Compound  Symmetry  System  Method  Remark  Result
triclinic Be₂Al₂Si₂P₅N  P1  -  HSE06 hybrid DFT  -  m_h* (harmonic average over directions) 0.524 m0
La8NiCu2  C2/m  -  r2SCAN meta-GGA  -  electron occupation of the 5d subshell per lanthanum atom 2.4; band center ε_5d − E_F of occupied La states -1.32 eV; electron occupation of the 4f subshell per lanthanum atom 0.1; band center ε_4f − E_F of occupied La states -1.06 eV; electron occupation of the 3d subshell per nickel atom 8.8; band center ε_3d − E_F of occupied Ni states -1.85 eV
orthorhombic Zr₆CCl₁₄  Cmce  -  r2SCAN meta-GGA  -  closest Zr–C contact distance 2.24 Å; closest Zr–Cl contact distance 2.50 Å
MgCu2GeS3Se  Cm  -  TASK  -  calculated band-gap energy 1.6 eV
(110)-oriented tetragonal Co₄Be₃B surface  P4/mmm  -  DFT (PBEsol)  -  WF 5.1 eV
MnFe8Pt3  Cmmm  -  r2SCAN meta-GGA  not the ground state  near-Fermi-level density of states (DOS, window half-width ≈ 0.4 eV) 0.703 states/eV per atom; spin polarization near E_F -67.56 %; maximum spin magnetic moment on a single atom 3.765 μB
rhombohedral Ca₄In₃  R3̄  -  r2SCAN meta-GGA  -  lattice parameter along the a axis 14.64 Å; cell parameter along the c axis 6.684 Å; mass density 4.053 g/cm³; mean nearest-neighbor separation 3.253 Å; separation of the closest pair of atoms 3.174 Å
Na3LiBa4Te4F4  P-42m  (112) surface  r2SCAN+rVV10  -  surface energy σ 0.5 J/m²
monoclinic MnFeSb₆  C2/m  -  r2SCAN+rVV10  -  electric field gradient V_zz at Mn 0.60 ×10²¹ V/m²; Mn quadrupolar asymmetry parameter η_Q 0.85; unsigned quadrupole coupling constant (QCC) of Mn 4.78 MHz; frequency of the uppermost Mn NQR line 1.29 MHz; electric field gradient V_zz at Fe -1.27 ×10²¹ V/m²; Fe quadrupolar asymmetry parameter η_Q 0.89
monoclinic ZrCu₇Al₅  Cm  Cd-on-Al substitution (Cd_Al) (next to 5 Al, 8 Cu and 1 Zr), 1 of 10 replaced  r2SCAN-L  doubtful: it includes the strain energy of another functional's geometry  substitutional energy 1.0 eV
monoclinic RbSbOSe  Cc  -  r2SCAN+rVV10 shifted to the HSE06 gap  -  direct absorption onset at α = 1 μm⁻¹ 2.86 eV; calculated excess of the optical onset over the energy gap 0.14 eV; direct absorption onset at α = 10 μm⁻¹ 3.30 eV; direct-transition absorption coefficient α(589 nm) 0.00 per μm; ideal PCE at 0.5 μm absorber thickness (direct transitions only) 5.8 %
tetragonal MgZn₃S₄  I4̄2m  Li-on-Zn substitution (Li_Zn), 4d (0, 0.5, 0.25), growth limit minimizing the defect's ΔH_f  r2SCAN with HSE06 band edges  further charges may be stable  defect formation energy E^f for a mid-gap Fermi level -0.05 eV
monoclinic Lu₂WO₆  C2/c  -  r2SCAN meta-GGA  -  electric field gradient V_zz at W 29.4 ×10²¹ V/m²; W quadrupolar asymmetry parameter η_Q 0.64
YGe  Cmcm  -  r2SCAN meta-GGA  -  stiffness coefficient c44 70.0 GPa; stiffness coefficient c55 76.3 GPa; stiffness coefficient c66 60.6 GPa
Rb2In2PbSn  P4mm  -  TM  doubtful  spectral reflectance at 589 nm 44.36 %; imaginary part of the refractive index at 589 nm 2.238
(101)-oriented orthorhombic MnCoSi surface  Pnma  MnSi termination above Mn  r2SCAN meta-GGA  -  WF 4.4 eV
hexagonal MgV₂N₃  P6₃/mcm  double counting: following, bands: r2scan, kelvin: 600, wavelength: 5000  r2SCAN+DMFT at 600 K with no U on the anions, paramagnetic, from the conductivity under 0.5 eV  -  effective plasma frequency ω_p from the DMFT optical spectral weight below 0.5 eV 2.46 eV
trigonal Li₂SrO₂  P3̄m1  -  MACE-MPA-0 (machine-learned potential)  -  minimum optical phonon frequency ω_min at the Γ point (imaginary modes negative) 170.0 cm-1
orthorhombic Zr₃S  Cmcm  -  r2SCAN meta-GGA  -  CIELAB lightness L* 79; a* 2; CIELAB b* (+ yellow, − blue) 2; metric chroma C*_ab 3
orthorhombic indium monoiodide  Cmcm  -  r2SCAN+rVV10  -  effective hole mass along the crystallographic c axis 0.12 m0; hole effective mass along a 0.42 m0; b-axis hole mass m_h,b 0.68 m0
SiGe (Ge content 50%)/SiSn (Sn content 6.25%) interface (substrate: Si₀.₅₆₂₅Ge₀.₄₃₇₅(001))  -  -  HSE06+SOC  -  conduction band offset ΔE_c (positive if lower in Si₀.₅Ge₀.₅) -0.304 eV; valence band offset ΔE_v (positive if lower in Si₀.₉₃₇₅Sn₀.₀₆₂₅) 0.221 eV; calculated E_g(Si₀.₅Ge₀.₅) 0.979 eV; calculated E_g(Si₀.₉₃₇₅Sn₀.₀₆₂₅) 0.895 eV
monoclinic ScHf₃S₆  C2/m  -  r2SCAN meta-GGA  -  ε″ (interband, 3 eV) 3.8; ε″ (interband, 5 eV) 6.5
monoclinic TmSc₂In₃Se₆  C2/m  -  r2SCAN+rVV10  -  closest Sc–Se contact distance 2.72 Å; closest Tm–Se contact distance 2.79 Å; closest In–Se contact distance 3.18 Å
monoclinic ZnCrO₃  C2/c  -  r2SCAN+U  -  atomic volume 11 Å³/atom
orthorhombic La₄IrSn₃  Pmm2  -  r2SCAN meta-GGA  -  electron occupation of the 5d subshell per lanthanum atom 2.1; band center ε_5d − E_F of occupied La states -1.81 eV; electron occupation of the 4f subshell per lanthanum atom 0.2; band center ε_4f − E_F of occupied La states -1.52 eV; electron occupation of the 5d subshell per iridium atom 8.1; band center ε_5d − E_F of occupied Ir states -2.40 eV
(111̄)-oriented monoclinic SrLa₃Cr₄O₁₂ surface  Cm  0.5 O (out of 2 O) termination above SrLa  r2SCAN meta-GGA  -  WF 3.0 eV
orthorhombic BiGe₄Te₅  Immm  -  r2SCAN meta-GGA  -  formation energy per atom 0.0 eV per atom
Hf4ZnC2  Cmcm  -  r2SCAN meta-GGA  -  C_abs/V of a small sphere in water (400–700 nm) 17 μm²/μm³; C_abs/V of a small sphere in water (700–1350 nm) 7.1 μm²/μm³
tetragonal LaNiSb₂  P4/nmm  -  r2SCAN meta-GGA  -  unsigned quadrupole coupling constant (QCC) of Ni 2.73 MHz; frequency of the uppermost Ni NQR line 1.36 MHz
monoclinic Hg₅S₄O₁₄  C2  -  rev-vdW-DF2  -  mass density 6.15 g/cm³; energy relative to competing phases 33 meV atom⁻¹
tetragonal strontium niobium oxynitride  P4mm  -  r2SCAN meta-GGA  -  electric field gradient V_zz at Sr 4.90 ×10²¹ V/m²; Sr quadrupolar asymmetry parameter η_Q 0.00; unsigned quadrupole coupling constant (QCC) of Sr 36.2 MHz; frequency of the uppermost Sr NQR line 6.03 MHz; electric field gradient V_zz at Nb 4.73 ×10²¹ V/m²; Nb quadrupolar asymmetry parameter η_Q 0.00
orthorhombic CoRuIr  Imm2  -  r2SCAN meta-GGA  -  unsigned quadrupole coupling constant (QCC) of Ru 14.4 MHz; frequency of the uppermost Ru NQR line 4.28 MHz